SnPtS2Se2 (C2/m) | SevenNet-0+D3(BJ) (machine-learned potential) | cell volume: 263.7 Å³ | number of formula units Z: 2
orthorhombic rubidium cadmium oxide (Rb₂CdO₂) (Ibam, orthorhombic) | LDA | cell volume (20 atoms): 404.5 Å³
trigonal sodium vanadium molybdenum oxide (NaVMoO₆) (P3, trigonal) | r²SCAN | cell volume: 111.8 Å³ | number of formula units Z: 1
Ba3SrF8 (Pm-3m) | PBEsol | cell volume (12 atoms): 220.6 Å³
trigonal LaYRh₂Ga₂ intermetallic (P-3m1, trigonal) | r²SCAN | cell volume: 125.6 Å³ | number of formula units Z: 1
HgZn2PAs (P4mm) | PBE+D3(BJ) | cell volume: 104.2 Å³ | number of formula units Z: 1
monoclinic lead germanide (PbGe₉) (Cm, monoclinic) | HSE06 | cell volume: 489.9 Å³ | number of atoms in the cell: 20
D1a MoNi₄ | optB86b-vdW | cell volume (Z = 2): 114.4 Å³
triclinic PdSiS₄ (P-1, triclinic) | LDA | cell volume (Z = 1): 104.8 Å³
CsZr2P2 (I4/mmm) | PBE | cell volume (10 atoms): 312.1 Å³
zincblende aluminium arsenide (F-43m, cubic) | PBEsol | cell volume (8 atoms): 183.4 Å³ | volume per atom: 22.93 Å³
hexagonal tantalum niobium silicide (TaNbSi₄) (P6₂22, hexagonal) | r2SCAN+rVV10 | cell volume: 259.4 Å³ | number of formula units Z: 3
Zr2SiN4 (Imma) | PBEsol | cell volume (Z = 4): 327.5 Å³
tetragonal Ni₄MnFe₃ intermetallic (I4/mmm, tetragonal) | LDA | cell volume (Z = 2): 164.6 Å³
buetschliite (K₂Ca(CO₃)₂) | optB86b-vdW | cell volume (hexagonal axes): 449.5 Å³ | number of atoms in the cell: 33
B6N5P (Cm) | SevenNet-l3i5 (machine-learned potential) | cell volume: 160.3 Å³ | number of atoms in the cell: 24
rhombohedral KAlNCl (R3m, rhombohedral) | vdW-DF-cx | cell volume (hexagonal axes, 12 atoms): 311.1 Å³ | volume per atom: 25.93 Å³
hexagonal Ca₃Au₂AgTl₃ intermetallic (P-62m, hexagonal) | r²SCAN | cell volume (9 atoms): 221.0 Å³
monoclinic titanium niobium boride (TiNb₃B₄) (Cm, monoclinic) | PBEsol | cell volume: 176.2 Å³ | number of atoms in the cell: 16
half-Heusler VCoGe | r²SCAN | cell volume (12 atoms): 163.6 Å³
ScZrAg (C2/m) | r²SCAN | cell volume: 254.0 Å³ | number of atoms in the cell: 12
tetragonal Rh₃CuZn₄ intermetallic (I4/mmm, tetragonal) | r²SCAN | cell volume: 209.4 Å³ | number of atoms in the cell: 16 | volume per atom: 13.09 Å³
rhombohedral titanium tungsten carbide (Ti₄WC₅) (R-3m, rhombohedral) | r2SCAN+rVV10 | cell volume (hexagonal axes, 30 atoms): 303.3 Å³
cubic lutetium dihydride | PBEsol | cell volume: 121.9 Å³ | number of formula units Z: 4